Calculated properties

According to r2SCAN, Y2OsB6 (space group Pbam) has a modulus of rigidity of 198 GPa, a Young's modulus of 455 GPa, a Poisson ratio of 0.15, a crystallographic density Dx of 7.45 g/cm³, a B of 215 GPa and a universal anisotropy of 0.04.